Calculated properties

Formula & Space group & System & Theory & Remark & Result \\
\hline
AgInTe2 (110) with a CdZnTe2 (100) [zincblende (110)] overlayer & - & - & r2SCAN+rVV10 & not checked against measurements & valence-band offset (CdZnTe2 minus AgInTe2) -0.22 eV; conduction-band offset (CdZnTe2 minus AgInTe2) 0.51 eV \\
C18H54B2P2Si4 & P-1 & - & r2SCAN+rVV10 & - & shear modulus G 5.3 GPa; elastic modulus 13.3 GPa; Poisson coefficient 0.26; volumetric mass density 1.11 g cm⁻³; bulk modulus of elasticity 8.7 GPa; universal elastic anisotropy index 2.0 \\
scandium rhodium silicide (Sc3RhSi3) & C2/m, No. 12 & - & r²SCAN & - & imaginary part of the dielectric constant due to interband transitions at 3 eV 14; imaginary part of the dielectric constant due to interband transitions at 5 eV 10 \\
4H-SiC & P63mc & Si on C's site next to interstitial O & HSE & - & total magnetization for charge state q = +2 0 μ_B; total magnetization for charge state q = 0 0 μ_B; total magnetization for charge state q = -2 0 μ_B \\